Computed values

rhombohedral Al4C3 (space group R-3m), interstitial C | r2SCAN with HSE06 band edges | free-to-bound emission linewidth at 300 K (electron capture in charge state +1) 0.54 eV
orthorhombic scandium(III) molybdate, N_O defect, 8d site (0.03, 0.32, 0.42) | r2SCAN with HSE06 band edges | free-to-bound emission linewidth at 300 K (electron capture in charge state 0) 0.72 eV
cesium terbium dysprosium sulfide (Cs3Tb2DyS6) (space group C2/m, no. 12), Vac_S defect, Wyckoff position 4i (0.23, 0, 0.68) | r2SCAN+rVV10 with HSE06 band edges (remark: further charges may be stable) | 300 K emission peak width (FWHM) for capture of a VBM hole by the +1 charge state 0.45 eV
barium zirconium oxide (Ba2Zr7O16) (space group R-3, no. 148), Vac_O defect, 18f site at (0.01, 0.29, 0.14) | r2SCAN with HSE06 band edges (remark: further charges may be stable) | 300 K emission peak width (FWHM) for capture of a VBM hole by the +1 charge state 0.67 eV
barium trisulfide (BaS3) (space group P-421m, no. 113), N_S defect, on the 4e position, fractional coordinates 0.18, 0.68, 0.48 | r2SCAN+rVV10 with HSE06 band edges | 300 K emission peak width (FWHM) for capture of a VBM hole by the -1 charge state 0.42 eV
caesium hexachlorogermanate (Cs2GeCl6) (space group Fm-3m, no. 225), Sb_Ge defect | r2SCAN+rVV10 with HSE06 band edges | 300 K emission peak width (FWHM) for capture of a VBM hole by the 0 charge state 0.49 eV
α-aluminum trifluoride (space group R-3c, no. 167), O_F defect | r2SCAN with HSE06 band edges | free-to-bound emission linewidth at 300 K (electron capture in charge state 0) 0.92 eV
cadmium(II) sulfide (CdS) (space group P63mc, no. 186), S_Cd defect, on the 2b lattice site, (x, y, z) = (1/3, 2/3, 0.17) | r2SCAN+rVV10 with HSE06 band edges | free-to-bound emission linewidth at 300 K (electron capture in charge state +1) 0.41 eV
hafnium titanate (HfTiO4) (space group P-1, no. 2), Ti_i defect | HSE06 (remark: further charges may be stable) | 300 K emission peak width (FWHM) for capture of a VBM hole by the +3 charge state 0.68 eV
Rb2Li2SiO4 (space group P-1), O vacancy, site 2i at 0.23 0.21 0.9 | r2SCAN with HSE06 band edges (remark: further charges may be stable) | 300 K emission peak width (FWHM) for capture of a VBM hole by the 0 charge state 0.74 eV
Mg2ZnSeS2 (space group Cmc21), Li on Zn's site | r2SCAN with HSE06 band edges (remark: further charges may be stable) | free-to-bound emission linewidth at 300 K (electron capture in charge state 0) 0.48 eV
2H-molybdenum(IV) sulfide (space group P63/mmc, no. 194), Cl_S defect | HSE06 | 300 K emission peak width (FWHM) for capture of a VBM hole by the 0 charge state 0.30 eV
BaGe2P2 (space group P42mc, no. 105), C_P defect | r2SCAN with HSE06 band edges | free-to-bound emission linewidth at 300 K (electron capture in charge state 0) 0.35 eV
gallium(III) nitride (GaN), Ca_Ga defect | HSE06 (remark: further charges may be stable) | free-to-bound emission linewidth at 300 K (electron capture in charge state 0) 0.46 eV
rock-salt strontia (space group Fm-3m, no. 225), Na_Sr defect | r2SCAN with HSE06 band edges (remark: further charges may be stable) | free-to-bound emission linewidth at 300 K (electron capture in charge state 0) 0.53 eV
r-BS (space group R-3m), Cl on S's site | r2SCAN+rVV10 with HSE06 band edges | 300 K emission peak width (FWHM) for capture of a VBM hole by the 0 charge state 0.37 eV
Ti3SnO8 (space group Immm), O vacancy, site 4i at 0 0 0.31 | r2SCAN with HSE06 band edges (remark: further charges may be stable; By its imaginary polar vibration the perfect crystal would distort at 0 K, and these numbers are for the undistorted form) | 300 K emission peak width (FWHM) for capture of a VBM hole by the +1 charge state 0.52 eV
Y(BH4)3 (space group Fm-3c), Hf on Y's site | r2SCAN with HSE06 band edges | 300 K emission peak width (FWHM) for capture of a VBM hole by the 0 charge state 0.62 eV
barium magnesium tetrafluoride (BaMgF4) (space group Cmc21, no. 36), Mg_i defect | r2SCAN with HSE06 band edges (remark: further charges may be stable) | 300 K emission peak width (FWHM) for capture of a VBM hole by the +1 charge state 0.90 eV
ZnTi(BO3)2 (space group P21/c, no. 14), Si_B defect | r2SCAN with HSE06 band edges (remark: further charges may be stable) | 300 K emission peak width (FWHM) for capture of a VBM hole by the 0 charge state 0.69 eV
orthorhombic zinc germanium dinitride, N_i defect | r2SCAN with HSE06 band edges | 300 K emission peak width (FWHM) for capture of a VBM hole by the 0 charge state 0.61 eV
CdZnGe2P4 (space group I-4, no. 82), Vac_Zn defect | r2SCAN with HSE06 band edges (remark: further charges may be stable) | free-to-bound emission linewidth at 300 K (electron capture in charge state +1) 0.24 eV
gallium aluminum nitride (GaAl7N8) (space group Cm, no. 8), Vac_N defect, Wyckoff position 4b at (0.15, 0.25, 0.17) | r2SCAN with HSE06 band edges | 300 K emission peak width (FWHM) for capture of a VBM hole by the 0 charge state 0.59 eV
MoSeS (space group P-3m1), F on Se's site | r2SCAN+rVV10 with HSE06 band edges | free-to-bound emission linewidth at 300 K (electron capture in charge state +1) 0.30 eV